r2SCAN meta-GGA run on HfTaN2 (P4/mmm) finished: unit cell volume = 44.32 Å³, number of atoms in the cell = 4